Simulation summary

- Mn2Ru4Al3In3 [No. 139], with the lattice vectors of Mn2Fe4Al3In3: HISS calculated band gap 0.0 eV
- C2H9N11O8 [No. 15], at 0.5 GPa: rVV10 calculated band gap 2.7 eV
- C22H24S2 [No. 2]: HSE06 calculated band gap 3.4 eV
- HgZnSe2 [No. 8], at 1 GPa: PBEsol volume 25 Å³/atom